Simulation summary

Compound  Symmetry  Case  Theory  Result
ordered Ta0.5Nb0.5I3Br  C2, monoclinic  -  PBEsol+DMFT  max. long-lived d moment (PM state) 0.035 Bohr magnetons; maximum short-time (τ = 0) d-shell moment 1.615 Bohr magnetons
Co4PtNi  P6/mmm, hexagonal  at 9 GPa  PBEsol+DMFT  max. long-lived d moment (PM state) 1.069 Bohr magnetons; maximum short-time (τ = 0) d-shell moment 1.702 Bohr magnetons; effective mass enhancement 2.645
Co2Ag2Cu3  Cm, monoclinic  -  PBEsol+DMFT  max. long-lived d moment (PM state) 1.079 Bohr magnetons; maximum short-time (τ = 0) d-shell moment 1.670 Bohr magnetons; effective mass enhancement 2.823
Ti3Al2  R-3m  -  PBEsol+DMFT  max. long-lived d moment (PM state) 0.341 Bohr magnetons; maximum short-time (τ = 0) d-shell moment 1.681 Bohr magnetons
AlMoCo10  R-3, rhombohedral  -  PBEsol+DMFT  max. long-lived d moment (PM state) 0.591 Bohr magnetons; maximum short-time (τ = 0) d-shell moment 1.756 Bohr magnetons; effective mass enhancement 1.746
W2CoNi4Cu  P4/mmm  -  PBEsol+DMFT  max. long-lived d moment (PM state) 0.302 Bohr magnetons; maximum short-time (τ = 0) d-shell moment 1.492 Bohr magnetons; effective mass enhancement 1.211
Co2FeSi  Fm-3m  -  PBEsol+DMFT  max. long-lived d moment (PM state) 2.518 Bohr magnetons; maximum short-time (τ = 0) d-shell moment 2.723 Bohr magnetons
famatinite Cu3SbS4  I-42m, tetragonal  point defect Mn(Cu) (site 1 of 2), 1 in 12  PBEsol+DMFT  max. long-lived d moment (PM state) 4.300 Bohr magnetons; maximum short-time (τ = 0) d-shell moment 4.360 Bohr magnetons
Zr3Nb3Ir2  Pmm2, orthorhombic  on the lattice of Ti3Nb3Ir2  PBEsol+DMFT  max. long-lived d moment (PM state) 0.078 Bohr magnetons; maximum short-time (τ = 0) d-shell moment 1.724 Bohr magnetons; effective mass enhancement 1.042
MnCuCo4Sn2  P4/mmm, tetragonal  2 + 2 superlattice  PBEsol+DMFT  max. long-lived d moment (PM state) 3.301 Bohr magnetons; maximum short-time (τ = 0) d-shell moment 3.501 Bohr magnetons
CrAl7  Fm-3m, cubic  -  PBEsol+DMFT  max. long-lived d moment (PM state) 2.953 Bohr magnetons; maximum short-time (τ = 0) d-shell moment 3.331 Bohr magnetons
CoAu5  Cmmm  on the lattice of CoPt5  PBEsol+DMFT  max. long-lived d moment (PM state) 1.535 Bohr magnetons; maximum short-time (τ = 0) d-shell moment 1.789 Bohr magnetons; effective mass enhancement 6.366
Ti3Pt2PdZn2Al  Amm2, orthorhombic  -  PBEsol+DMFT  max. long-lived d moment (PM state) 0.270 Bohr magnetons; maximum short-time (τ = 0) d-shell moment 1.672 Bohr magnetons; effective mass enhancement 1.264
Nb2Se  P4/nmm, tetragonal  -  PBEsol+DMFT  max. long-lived d moment (PM state) 0.121 Bohr magnetons; maximum short-time (τ = 0) d-shell moment 1.730 Bohr magnetons; effective mass enhancement 1.108
Cd2CrAl3O8  R-3m, rhombohedral  +3.38% shear strain between [11-20] and [0001]  PBEsol+DMFT  max. long-lived d moment (PM state) 2.967 Bohr magnetons; maximum short-time (τ = 0) d-shell moment 3.098 Bohr magnetons
Tl-2212 (Ba2CaCu2Tl2O8)  -  -  PBEsol+DMFT  max. long-lived d moment (PM state) 0.128 Bohr magnetons; maximum short-time (τ = 0) d-shell moment 0.725 Bohr magnetons; effective mass enhancement 1.425